Computed values

With PBEsol, we obtain for PdPt2Fe3Mn2 (space group Pmm2, orthorhombic) (remark: not the ground state) a wavenumber of the lowest-lying optical phonon at the Brillouin zone centre (negative if imaginary) of 111.8 cm⁻¹.

With r2SCAN with HSE06 band edges, we obtain for substitutional Be on the B site (Be_B) in Tm3B5O12 (space group Pmna, orthorhombic) (most favourable growth environment for this defect, position 8i, (x, y, z) = (0.2, 0.47, 0.15)) (remark: further charges may be stable) a formation energy for EF in the middle of the band gap of -0.69 eV.

With r2SCAN, we obtain for CdHg4Se4S (space group Imm2, orthorhombic) a magnetic moment of 0.0 μB/atom.

With r2SCAN+rVV10, we obtain for AgLa3O (space group Pnma, orthorhombic) a formation energy of -1.3 eV per atom.

With r2SCAN+U, we obtain for MnMg3O4 (space group Cmmm, orthorhombic) an electron density-of-states effective mass of 0.36 mₑ, a Nc at room temperature of 5.3e+18 cm⁻³, an E(next same-spin CB) − E(lowest CB) of 1.33 eV, an effective mass of holes of 2.6 mₑ, a mh* (DOS) of 6.6 mₑ and an effective density of states in the valence band at room temperature of 4.3e+20 cm⁻³.

With r2SCAN+rVV10, we obtain for Bi4InBa2 (space group I4/mmm, tetragonal) a Ba 5d projected DOS at the Fermi level (states/eV per Ba atom) of 0.22, an In 5s projected DOS at the Fermi level (states/eV per In atom) of 0.044, an In 5p projected DOS at the Fermi level (states/eV per In atom) of 0.16, a Bi 6s projected DOS at the Fermi level (states/eV per Bi atom) of 0.031 and a Bi 6p projected DOS at the Fermi level (states/eV per Bi atom) of 0.51.

Calculations on Sn3Rh2La2 (space group C2/m, monoclinic) with r2SCAN yield a bulk resistivity times mean free path along the axis where the product is largest of 25.4 ×10⁻¹⁶ Ω m².

With r2SCAN, we obtain for ZnPt12Rh3 (space group P4/mmm, tetragonal) a ⟨V_Bader⟩(Rh) of 13.4 Å^3, a ⟨V_Bader⟩(Pt) of 15.7 Å^3 and a ⟨V_Bader⟩(Zn) of 9.7 Å^3.

With r2SCAN, we obtain for the (0001) surface plane of α-zirconium (space group P6_3/mmc, hexagonal) a vacuum work function of 4.2 eV. In the lab, Zr (P63/mmc) shows a work function of 4.12 eV (thermionic emission).

Calculations on Cu2CoAs2O8 (space group P-1, triclinic) with r2SCAN+U and HSE06 yield a static dielectric constant of 9.

Calculations on Fr2NaInBr6 (space group Fm-3m) with r2SCAN+rVV10 yield an electric field gradient Vzz at Fr of 0.00 ×10²¹ V/m², an electric field gradient Vzz at Na of 0.00 ×10²¹ V/m², an electric field gradient Vzz at In of 0.00 ×10²¹ V/m², an electric field gradient Vzz at Br of 26.0 ×10²¹ V/m², a Br-site field-gradient asymmetry parameter of 0.00 and a Br quadrupolar coupling constant CQ (absolute value) of 194 MHz.

Calculations on electron transport in SnGa2CdAs4 (space group I-42m, tetragonal) with HSE06 with spin–orbit coupling yield a highest power factor normalised by the relaxation time at room temperature of 0.79 ×10¹⁰ W/(m K² s), a highest power factor normalised by the relaxation time at 600 K of 2.4 ×10¹⁰ W/(m K² s) and a highest power factor normalised by the relaxation time at 900 K of 7.1 ×10¹⁰ W/(m K² s).